Calculated properties

r²SCAN run on AlCV2 (R-3m, #166) finished: absorptive part of the interband relative permittivity at 3 eV = 15, absorptive part of the interband relative permittivity at 5 eV = 11
r²SCAN run on CaPd4Sn12 (Im-3, #204) finished: absorptive part of the interband relative permittivity at 0.5 eV = 135, absorptive part of the interband relative permittivity at 0.75 eV = 89, absorptive part of the interband relative permittivity at 1 eV = 56, absorptive part of the interband relative permittivity at 1.25 eV = 46, absorptive part of the interband relative permittivity at 1.5 eV = 30, absorptive part of the interband relative permittivity at 2 eV = 29
r²SCAN run on Mo3NaS3 (P63/m, #176) finished: absorptive part of the interband relative permittivity at 3 eV = 17, absorptive part of the interband relative permittivity at 5 eV = 9.5
r²SCAN run on Al3CeNi2 (P6/mmm, #191) finished: absorptive part of the interband relative permittivity at 3 eV = 16, absorptive part of the interband relative permittivity at 5 eV = 10
r²SCAN+rVV10 run on PdTe2 (Pnnm, #58) finished: absorptive part of the interband relative permittivity at 3 eV = 10, absorptive part of the interband relative permittivity at 5 eV = 5.8
r²SCAN run on GaScZn (P63mc, #186) finished: absorptive part of the interband relative permittivity at 0.5 eV = 4.5, absorptive part of the interband relative permittivity at 0.75 eV = 6.4, absorptive part of the interband relative permittivity at 1 eV = 32, absorptive part of the interband relative permittivity at 1.25 eV = 25, absorptive part of the interband relative permittivity at 1.5 eV = 54, absorptive part of the interband relative permittivity at 2 eV = 20
r²SCAN run on Ir4Mg3Sn (Pmmm, #47) finished: absorptive part of the interband relative permittivity at 3 eV = 11, absorptive part of the interband relative permittivity at 5 eV = 6.5
r²SCAN run on AlSn3Ti2 (Amm2, #38) finished: absorptive part of the interband relative permittivity at 3 eV = 21, absorptive part of the interband relative permittivity at 5 eV = 15
r²SCAN run on NbPd5Zn4 (P4/mmm) finished: absorptive part of the interband relative permittivity at 3 eV = 11, absorptive part of the interband relative permittivity at 5 eV = 7.4
r²SCAN run on B4NiSc (I4/mmm, #139) finished: absorptive part of the interband relative permittivity at 0.5 eV = 49, absorptive part of the interband relative permittivity at 0.75 eV = 39, absorptive part of the interband relative permittivity at 1 eV = 25, absorptive part of the interband relative permittivity at 1.25 eV = 23, absorptive part of the interband relative permittivity at 1.5 eV = 20, absorptive part of the interband relative permittivity at 2 eV = 19
r²SCAN run on Ca5Si7 (P-62m, #189) finished: absorptive part of the interband relative permittivity at 0.5 eV = 23, absorptive part of the interband relative permittivity at 0.75 eV = 25, absorptive part of the interband relative permittivity at 1 eV = 16, absorptive part of the interband relative permittivity at 1.25 eV = 10, absorptive part of the interband relative permittivity at 1.5 eV = 9.3, absorptive part of the interband relative permittivity at 2 eV = 9.5
r²SCAN+rVV10 run on Bi2In2Se5 (P-3m1, #164) finished: absorptive part of the interband relative permittivity at 3 eV = 20, absorptive part of the interband relative permittivity at 5 eV = 6.4
r²SCAN run on Pt7Sr2 (R-3m, #166) finished: absorptive part of the interband relative permittivity at 0.5 eV = 85, absorptive part of the interband relative permittivity at 0.75 eV = 52, absorptive part of the interband relative permittivity at 1 eV = 44, absorptive part of the interband relative permittivity at 1.25 eV = 37, absorptive part of the interband relative permittivity at 1.5 eV = 34, absorptive part of the interband relative permittivity at 2 eV = 22
r²SCAN run on CoIr2V (P4/mmm, #123) finished: absorptive part of the interband relative permittivity at 0.5 eV = 80, absorptive part of the interband relative permittivity at 0.75 eV = 75, absorptive part of the interband relative permittivity at 1 eV = 69, absorptive part of the interband relative permittivity at 1.25 eV = 76, absorptive part of the interband relative permittivity at 1.5 eV = 58, absorptive part of the interband relative permittivity at 2 eV = 46
r²SCAN run on AgGe2Y (P4/mmm, #123) finished: absorptive part of the interband relative permittivity at 0.5 eV = 81, absorptive part of the interband relative permittivity at 0.75 eV = 85, absorptive part of the interband relative permittivity at 1 eV = 46, absorptive part of the interband relative permittivity at 1.25 eV = 30, absorptive part of the interband relative permittivity at 1.5 eV = 23, absorptive part of the interband relative permittivity at 2 eV = 17
r²SCAN run on In3Sn (P4/mmm, #123) finished: absorptive part of the interband relative permittivity at 3 eV = 5.6, absorptive part of the interband relative permittivity at 5 eV = 1.1
r²SCAN run on As3P2Sc6Sn (C2/m, #12) finished: absorptive part of the interband relative permittivity at 3 eV = 12, absorptive part of the interband relative permittivity at 5 eV = 8.0
r²SCAN run on Ag4AuBa2Zn3 (P-4m2, #115) finished: absorptive part of the interband relative permittivity at 0.5 eV = 48, absorptive part of the interband relative permittivity at 0.75 eV = 40, absorptive part of the interband relative permittivity at 1 eV = 35, absorptive part of the interband relative permittivity at 1.25 eV = 28, absorptive part of the interband relative permittivity at 1.5 eV = 19, absorptive part of the interband relative permittivity at 2 eV = 19
r²SCAN run on La2Rh3ZnP4 (P-4m2) finished: absorptive part of the interband relative permittivity at 3 eV = 12, absorptive part of the interband relative permittivity at 5 eV = 9.3
r²SCAN run on Ga2Mg3Pd2 (R-3m, #166) finished: absorptive part of the interband relative permittivity at 0.5 eV = 31, absorptive part of the interband relative permittivity at 0.75 eV = 33, absorptive part of the interband relative permittivity at 1 eV = 21, absorptive part of the interband relative permittivity at 1.25 eV = 19, absorptive part of the interband relative permittivity at 1.5 eV = 22, absorptive part of the interband relative permittivity at 2 eV = 16
r²SCAN run on CaSc3Ni8 (R3m) finished: absorptive part of the interband relative permittivity at 0.5 eV = 82, absorptive part of the interband relative permittivity at 0.75 eV = 75, absorptive part of the interband relative permittivity at 1 eV = 43, absorptive part of the interband relative permittivity at 1.25 eV = 35, absorptive part of the interband relative permittivity at 1.5 eV = 38, absorptive part of the interband relative permittivity at 2 eV = 21
r²SCAN run on Y2Rh3Zn (P63/mmc) finished: absorptive part of the interband relative permittivity at 0.5 eV = 65, absorptive part of the interband relative permittivity at 0.75 eV = 43, absorptive part of the interband relative permittivity at 1 eV = 40, absorptive part of the interband relative permittivity at 1.25 eV = 38, absorptive part of the interband relative permittivity at 1.5 eV = 32, absorptive part of the interband relative permittivity at 2 eV = 22
r²SCAN run on RuScZr (Ima2, #46) finished: absorptive part of the interband relative permittivity at 0.5 eV = 79, absorptive part of the interband relative permittivity at 0.75 eV = 45, absorptive part of the interband relative permittivity at 1 eV = 40, absorptive part of the interband relative permittivity at 1.25 eV = 35, absorptive part of the interband relative permittivity at 1.5 eV = 28, absorptive part of the interband relative permittivity at 2 eV = 19
r²SCAN run on DyAl (Pm-3m) finished: absorptive part of the interband relative permittivity at 3 eV = 17, absorptive part of the interband relative permittivity at 5 eV = 4.7
r²SCAN run on Cu4Ga2Zn3 (R-3m, #166) finished: absorptive part of the interband relative permittivity at 3 eV = 14, absorptive part of the interband relative permittivity at 5 eV = 6.0
r²SCAN run on In8Pd4Y (I4/mmm, #139) finished: absorptive part of the interband relative permittivity at 3 eV = 14, absorptive part of the interband relative permittivity at 5 eV = 7.7
r²SCAN run on AlCuNiTa (F-43m, #216) finished: absorptive part of the interband relative permittivity at 0.5 eV = 3.1, absorptive part of the interband relative permittivity at 0.75 eV = 14, absorptive part of the interband relative permittivity at 1 eV = 25, absorptive part of the interband relative permittivity at 1.25 eV = 32, absorptive part of the interband relative permittivity at 1.5 eV = 21, absorptive part of the interband relative permittivity at 2 eV = 15
r²SCAN run on AlCoCuNi (F-43m, #216) finished: absorptive part of the interband relative permittivity at 3 eV = 7.4, absorptive part of the interband relative permittivity at 5 eV = 7.9
r²SCAN run on HfPd6Ga (P4/mmm) finished: absorptive part of the interband relative permittivity at 3 eV = 18, absorptive part of the interband relative permittivity at 5 eV = 7.1
r²SCAN run on AlNbPd5 (P4/mmm, #123) finished: absorptive part of the interband relative permittivity at 0.5 eV = 24, absorptive part of the interband relative permittivity at 0.75 eV = 26, absorptive part of the interband relative permittivity at 1 eV = 31, absorptive part of the interband relative permittivity at 1.25 eV = 24, absorptive part of the interband relative permittivity at 1.5 eV = 23, absorptive part of the interband relative permittivity at 2 eV = 37
r²SCAN run on Al2BRu2Sr (P4/mmm, #123) finished: absorptive part of the interband relative permittivity at 3 eV = 9.0, absorptive part of the interband relative permittivity at 5 eV = 7.0
r²SCAN run on Ga2In3Mg (C2/m, #12) finished: absorptive part of the interband relative permittivity at 3 eV = 8.0, absorptive part of the interband relative permittivity at 5 eV = 1.6